LaCoH6 [R-3m, No. 166] by r²SCAN → heat of formation -0.47 eV atom⁻¹
InGaAl2Br8 [P-3m1, No. 164] by r2SCAN+rVV10 → heat of formation -1.00 eV atom⁻¹